Simulation summary

Formula	Space group	Method	Total magnetic moment per formula unit [μB]
NF3	I-43d	r2SCAN+rVV10	0.00
SrMgIn3	I-4m2	r²SCAN	0.00